Simulation summary

Formula & Space group & System & Functional & Remark & Result \\
\hline
rhombohedral C$_{21}$H$_{30}$CuF$_{6}$Sb & R3 & - & r2SCAN+rVV10 & - & bulk modulus 14 GPa \\
tetragonal Ba1 Cu1 Ga3 & I4mm & +0.8% (001) biaxial strain & DFT-r2SCAN & - & calculated band gap 0.00 eV \\
hexagonal ordered Mo$_{2}$In$_{0.5}$Ga$_{0.5}$C & P$\bar{6}$m2 & - & DFT-r2SCAN & - & formation energy -0.07 eV/atom \\
rock-salt strontium monoxide & Fm$\bar{3}$m & vacancy on the O sublattice, in the growth limit that most favours this defect & r2SCAN with HSE06 band edges & further charges may be stable & formation energy with Fermi level in mid gap -0.56 eV \\